DFT results

compound, space group, theory, result
V3Mo3Si2, "R32, rhombohedral", DFT-r2SCAN, "volume of the unit cell (hexagonal axes, Z = 3) 326.7 Å³"
ZnAlAsS, "R3m, rhombohedral", DFT-PBEsol, "volume of the unit cell (hexagonal axes, Z = 3) 252.7 Å³"
SrMg2Bi2, P-3m1, BLYP, volume of the unit cell 170.4 Å³; number of formula units Z 1; volume per atom 34.07 Å³
Hf3Zr3Si2O16, "C2, monoclinic", DFT-PBE, volume of the unit cell 522.1 Å³; number of atoms in the cell 48; volume per atom 10.88 Å³
VWGe2Si2, "P4/mmm, tetragonal", DFT-r2SCAN, volume of the unit cell (6 atoms) 83.18 Å³
SrLa2Y2O7, "Cmcm, orthorhombic", DFT-HSE06, volume of the unit cell 766.6 Å³; number of formula units Z 4
CaCdO2, "P4/mmm, tetragonal", r2SCAN0, volume of the unit cell 52.52 Å³; number of formula units Z 1
tetragonal cesium lead tribromide, -, DFT-r2SCAN, volume of the unit cell (Z = 2) 407.7 Å³
Cd3Te2Se, Cm, DFT-PBEsol, volume of the unit cell 769.9 Å³; number of atoms in the cell 24
YIn4N5, "R-3m, rhombohedral", DFT-r2SCAN, "volume of the unit cell (hexagonal axes, Z = 3) 390.3 Å³"
PtIn2, Fm-3m, DFT-HSE06, volume of the unit cell (Z = 4) 262.8 Å³
plutonium diselenide, "P4/nmm, tetragonal", PET-OMat-S (machine-learned potential), volume of the unit cell (6 atoms) 138.8 Å³
Ni9N, "Cmmm, orthorhombic", DFT-r2SCAN, volume of the unit cell 910.4 Å³; number of formula units Z 8; volume per atom 11.38 Å³
Ti2NbVS8, Pmmm, DFT-PBE, volume of the unit cell (Z = 1) 234.2 Å³; volume per atom 19.51 Å³
ZnRe3N6, "P6_3/mcm, hexagonal", DFT-r2SCAN, volume of the unit cell (20 atoms) 223.8 Å³; volume per atom 11.19 Å³
Lu2Si2O7, P21/c, DFT-r2SCAN, volume of the unit cell (22 atoms) 273.0 Å³